Calculated properties

We ran PET-OMAD-S (machine-learned potential) on Ti2GaSi3 in Amm2 and found that its average volume per atom is 14.3 Å3/atom.